Q: What does r2SCAN meta-GGA give for alpha-magnesium orthogermanate?
A: The unit cell volume (28 atoms) is 303.5 Å³ and the volume per atom is 10.84 Å³.

Task: estimate the DFT (PBEsol) result for ZrS$_{2}$ (zirconium(IV) sulfide) (space group P4$_{2}$/nmc).
Answer: unit cell volume (Z = 2) 120.2 Å³ and volume per atom 20.03 Å³

Task: estimate the r2SCAN meta-GGA result for half-Heusler MgCuBi.
Answer: unit cell volume (Z = 4) 257.1 Å³

Task: estimate the PBE+D3(BJ) result for P4Se5S (space group Cm).
Answer: volume of the conventional unit cell 412.2 Å³ and number of formula units Z 2

Q: What does r2SCAN meta-GGA give for PdTe$_{2}$ (palladium ditelluride) (space group Pnnm)?
A: The cell volume (6 atoms) is 155.4 Å³.

Q: What does PET-MAD-S 1.6 (machine-learned potential) give for Pb2Hg3SeTe4 (space group Imm2)?
A: The unit cell volume is 745.7 Å³, the number of atoms in the cell is 20 and the volume per atom is 37.28 Å³.

Q: What does DFT-LDA give for Pb$_{2}$SeS (space group P4/mmm)?
A: The volume of the unit cell is 104.9 Å³ and the number of formula units Z is 1.

Q: What does DFT (PBEsol) give for TaRuCoPt (space group Pmmm)?
A: The volume of the conventional unit cell is 54.94 Å³, the number of atoms in the cell is 4 and the volume per atom is 13.74 Å³.

Task: estimate the SevenNet-0 (machine-learned potential) result for ordered Zn$_{0.25}$Cd$_{0.75}$P$_{2}$ (space group P1).
Answer: unit cell volume 276.1 Å³, number of atoms in the cell 12 and volume per atom 23.01 Å³

Q: What does DFT (PBE) give for PbSnO$_{2}$ (space group R3m)?
A: The unit cell volume (hexagonal axes) is 229.9 Å³, the number of formula units Z is 3 and the volume per atom is 19.16 Å³.

Task: estimate the r2SCAN meta-GGA result for LuPt4Al (space group I4/mmm).
Answer: unit cell volume (Z = 4) 381.4 Å³

Task: estimate the r2SCAN meta-GGA result for LaHfGa (space group P4/nmm).
Answer: unit-cell volume (6 atoms) 156.2 Å³